| Formula | Functional | Remark | Calculated energy gap excluding band tails [eV] |
|---|---|---|---|
| non-crystalline Ge40Si14Te21.6Se24.4 (at.%) | HSE06 hybrid DFT | a learned potential made the glass | 1.595 |
| non-crystalline Ge23Sb18Te59 (at.%) | HSE06 hybrid DFT | a learned potential made the glass | 1.205 |
| amorphous As29Si18S53 | HSE06 hybrid DFT | a learned potential made the glass | 2.916 |